Computed values

At the r²SCAN+rVV10 with HSE06 band edges level, interstitial Fe in 2H-MoS2 [P63/mmc] (in the growth that favours it most) shows a formation energy with Fermi level in mid gap of 1.66 eV. At the r²SCAN with HSE06 band edges level, an oxygen-site vacancy in BaHfB2O6 [R-3c, No. 167] (under the most favorable growth conditions for the defect) (remark: further charges may be stable) shows a formation energy with Fermi level in mid gap of 1.44 eV. According to r²SCAN with HSE06 band edges, a native sulfur interstitial in BeCd3S4 [I-42m, No. 121] (under the most favorable growth conditions for the defect) has a formation energy with Fermi level in mid gap of 1.60 eV. At the r²SCAN with HSE06 band edges level, nickel substituting for zinc in Zn3CaO4 [Cm, No. 8] (Wyckoff position 2a at (0.24, 0, 0.89), chemical potentials most favourable to the defect) (remark: further charges may be stable) shows a formation energy with Fermi level in mid gap of 0.60 eV. According to r²SCAN with HSE06 band edges, interstitial H in GeSiO4 [P3121] (in the growth that favours it most) has a formation energy with Fermi level in mid gap of 1.02 eV. According to r²SCAN+rVV10 with HSE06 band edges, a tellurium-site vacancy in indium(II) telluride (InTe) [R-3m, No. 166] (under the most favorable growth conditions for the defect) has a formation energy with Fermi level in mid gap of 1.48 eV. At the r²SCAN with HSE06 band edges level, oxygen substituting for antimony in half-Heusler RuNbSb (under the most favorable growth conditions for the defect) shows a formation energy with Fermi level in mid gap of 5.79 eV. At the r²SCAN with HSE06 band edges level, a magnesium-site vacancy in MgB9N [R-3m, No. 166] (under the most favorable growth conditions for the defect) (remark: further charges may be stable) shows a formation energy with Fermi level in mid gap of 0.39 eV.